Task: estimate the DFT-PBE result for BaNdCr₂O₆ (space group No. 123).
Answer: volume of the conventional unit cell (10 atoms) 118.1 Å³ and volume per atom 11.81 Å³

Q: What does DFT-r2SCAN give for Pt₄Zn (space group No. 87)?
A: The conventional cell volume (Z = 2) is 149.7 Å³ and the volume per atom is 14.97 Å³.